Simulation summary

According to PBEsol+DMFT, InAl2Fe3Co6 (space group Immm, No. 71) (uniaxially strained by -1.5% along [100]) has a highest long-lived on-site d-electron moment in the paramagnetic (PM) phase of 2.549 μ_B and a highest instantaneous on-site magnetic moment of the d electrons of 2.760 μ_B. At the PBEsol+DMFT level, Au5Fe2Si (space group Pbam, No. 55) (remark: not the ground state) shows a highest long-lived on-site d-electron moment in the paramagnetic (PM) phase of 2.798 μ_B and a highest instantaneous on-site magnetic moment of the d electrons of 2.885 μ_B.